First-principles data

Calculations on CaCoPN [P4/nmm, no. 129] with DFT-r2SCAN yield an ε2 at 3 eV excluding the intraband (Drude) term of 7.0 and an ε2 at 5 eV excluding the intraband (Drude) term of 5.4. With DFT-r2SCAN, we obtain for BaMg6Ga2 [P4/mmm, no. 123] an ε2 at 3 eV excluding the intraband (Drude) term of 9.8 and an ε2 at 5 eV excluding the intraband (Drude) term of 1.9. With DFT-r2SCAN, we obtain for Ta4GeC2 [Cmcm, no. 63] an ε2 at 3 eV excluding the intraband (Drude) term of 15 and an ε2 at 5 eV excluding the intraband (Drude) term of 11. Calculations on CaIrGaSn [Cmc2_1, no. 36] with DFT-r2SCAN yield an ε2 at 0.5 eV excluding the intraband (Drude) term of 48, an ε2 at 0.75 eV excluding the intraband (Drude) term of 33, an ε2 at 1 eV excluding the intraband (Drude) term of 24, an ε2 at 1.25 eV excluding the intraband (Drude) term of 21, an ε2 at 1.5 eV excluding the intraband (Drude) term of 22 and an ε2 at 2 eV excluding the intraband (Drude) term of 12. Calculations on TiNb5Ru10B4 [P4/m] with DFT-r2SCAN yield an ε2 at 3 eV excluding the intraband (Drude) term of 33 and an ε2 at 5 eV excluding the intraband (Drude) term of 16. Calculations on Rh3Pt5 [P4/mmm, no. 123] with DFT-r2SCAN yield an ε2 at 3 eV excluding the intraband (Drude) term of 13 and an ε2 at 5 eV excluding the intraband (Drude) term of 4.4. With DFT-r2SCAN, we obtain for HfZn2Ga2 [Cmcm, no. 63] an ε2 at 0.5 eV excluding the intraband (Drude) term of 36, an ε2 at 0.75 eV excluding the intraband (Drude) term of 40, an ε2 at 1 eV excluding the intraband (Drude) term of 38, an ε2 at 1.25 eV excluding the intraband (Drude) term of 30, an ε2 at 1.5 eV excluding the intraband (Drude) term of 27 and an ε2 at 2 eV excluding the intraband (Drude) term of 23. With DFT-r2SCAN, we obtain for MgAu7 [I4/mmm, no. 139] an ε2 at 0.5 eV excluding the intraband (Drude) term of 61, an ε2 at 0.75 eV excluding the intraband (Drude) term of 70, an ε2 at 1 eV excluding the intraband (Drude) term of 30, an ε2 at 1.25 eV excluding the intraband (Drude) term of 16, an ε2 at 1.5 eV excluding the intraband (Drude) term of 8.7 and an ε2 at 2 eV excluding the intraband (Drude) term of 3.6. Calculations on Sc4GeAs2P [P2/m, no. 10] with DFT-r2SCAN yield an ε2 at 3 eV excluding the intraband (Drude) term of 13 and an ε2 at 5 eV excluding the intraband (Drude) term of 8.1.